Calculated properties

According to DFT-r2SCAN, Sr4OI6 [No. 186] (remark: signs depend on the cell's orientation) has a second-order non-linear optical coefficient d31 of 1.08 pm/V and a second-order non-linear optical coefficient d33 of -0.90 pm/V.
At the DFT-r2SCAN level, ordered W0.5Mo0.5Se0.5S1.5 [No. 156] (remark: signs depend on the cell's orientation) shows a second-order non-linear optical coefficient d22 of -3.36 pm/V, a second-order non-linear optical coefficient d33 of 1.60 pm/V and a second-order non-linear optical coefficient d31 of 1.36 pm/V.